Computed values

formula & space group & case & functional & remark & result \\
\hline
Y$_{2}$PdGe$_{2}$ & C2/m, #12 & - & HSE06 & - & magnitude of the largest Y magnetic moment within atomic spheres 0.15 Bohr magnetons \\
InGaS$_{3}$ & Cmc2$_{1}$, #36 & under uniaxial strain of -3% in the [100] direction, other dimensions fixed & MACE-MPA-0+D3(BJ) (machine-learned potential) & - & lowest q = 0 optical phonon frequency ν$_{opt}$ (minus sign if imaginary) 46.18 cm^-1 \\
AlHf4N4 & I4/m & at 4 GPa & r2SCAN+SOC & - & near-Fermi-level density of states (DOS, window half-width ≈ 0.2 eV) 0.403 states/eV per atom \\
NbCuZnIn & Pmmm, #47 & - & r²SCAN & - & Nb-4d N(E$_{F}$) per eV per Nb atom 1.13; Cu-3d N(E$_{F}$) per eV per Cu atom 0.14; Zn-3d N(E$_{F}$) per eV per Zn atom 0.013; In-5s N(E$_{F}$) per eV per In atom 0.004; In-5p N(E$_{F}$) per eV per In atom 0.16 \\
RhBi$_{3}$Te & P2$_{1}$/m, #11 & - & r2SCAN+rVV10 & - & interband contribution to ε$_{2}$ at 0.5 eV 34; interband contribution to ε$_{2}$ at 0.75 eV 25; interband contribution to ε$_{2}$ at 1 eV 28; interband contribution to ε$_{2}$ at 1.25 eV 27; interband contribution to ε$_{2}$ at 1.5 eV 25; interband contribution to ε$_{2}$ at 2 eV 21 \\
ordered YSb$_{0.2}$As$_{0.8}$ & I4/m, #87 & - & r2SCAN+rVV10 & - & formation energy from the elements -1.72 eV atom⁻¹ \\
Sc$_{2}$TaB$_{6}$ & P6/mmm, #191 & - & r²SCAN & - & L* (CIELAB colour) 74; CIELAB a* (+ red, − green) -2; color parameter b* -1; CIELAB chroma C* 2 \\
TiMnIrSi & F$\bar{4}$3m, #216 & - & r²SCAN & - & stiffness coefficient c$_{11}$ 457 GPa; stiffness coefficient c$_{12}$ 160 GPa; stiffness coefficient c$_{44}$ 131 GPa \\
ScAsTe & P4/nmm & - & r²SCAN & metallic, and in good metals electrons carry most of the heat & Pugh ratio (K/G) 1.85; longitudinal speed of sound 4.44 km/s; transverse elastic wave velocity v$_{t}$ 2.49 km/s; Debye sound velocity v$_{D}$ 2.77 km/s; Debye temperature T$_{D}$ 293 K; κ$_{min}$ 0.66 W m-1 K-1 \\
PbTe & P63/mmc & - & HSE06 + spin-orbit coupling & - & ratio of a-axis electrical conductivity to relaxation time at 300 K without doping 6.1 ×10¹⁸ per Ω m s; ratio of a-axis electrical conductivity to relaxation time at 600 K without doping 9.4 ×10¹⁸ per Ω m s; ratio of a-axis electrical conductivity to relaxation time at 900 K without doping 14 ×10¹⁸ per Ω m s; undoped electrical conductivity over relaxation time along the c axis at 300 K 16 ×10¹⁸ per Ω m s; undoped electrical conductivity over relaxation time along the c axis at 600 K 25 ×10¹⁸ per Ω m s; undoped electrical conductivity over relaxation time along the c axis at 900 K 36 ×10¹⁸ per Ω m s \\
Ca$_{3}$MgN & Pm$\bar{3}$m, #221 & - & HSE06 & - & lowest q = 0 optical phonon frequency ν$_{opt}$ (minus sign if imaginary) 162.1 cm^-1 \\
Ti$_{5}$ZnIn$_{2}$ & I4/mmm, #139 & - & r²SCAN & - & average Bader volume per Ti atom 14.6 Å³; average Bader volume per Zn atom 21.6 Å³; average Bader volume per In atom 23.9 Å³ \\
CaMg$_{2}$BiP & P3m1, #156 & - & r2SCAN and r2SCAN+rVV10 & - & static dielectric constant ε$_{0}$ 15.5 \\
C14H11EuN2O11 & No. 2 & - & r2SCAN+rVV10 & - & electron occupation of the 4f subshell per europium atom 6.2; VBM-referenced center of mass of the occupied Eu 4f partial DOS -0.81 eV; electron occupation of the 2p subshell per carbon atom 2.4; VBM-referenced center of mass of the occupied C 2p partial DOS -5.10 eV; electron occupation of the 2p subshell per oxygen atom 4.7; VBM-referenced center of mass of the occupied O 2p partial DOS -3.21 eV \\
Ti$_{2}$InS & R$\bar{3}$m, #166 & Zr$_\text{Ti}$, 1/14 substitution & r²SCAN & - & substitution energy -0.25 eV \\
ordered In$_{0.2}$Ga$_{0.8}$Sb & R3m, #160 & - & HSE06 & - & volume 30.1 Å^3/atom \\